Task: estimate the r²SCAN result for Co2PrB2C (I4/mmm).
Answer: maximum atomic-sphere spin moment excluding 4f moments 1.20 μB

Q: What does r²SCAN give for NdCoSb2 (P4/nmm)?
A: The maximum atomic-sphere spin moment excluding 4f moments is 1.40 μB.